Calculated properties

Calculations on the Fm$\bar{3}$m YSe(100)/Im$\bar{3}$m W(110) interface, lattice match 3 with r²SCAN+rVV10 yield an interface separation energy of 2.15 J m⁻², a shortest interatomic distance across the interface of 2.69 Å and a contact potential of -2.36 eV.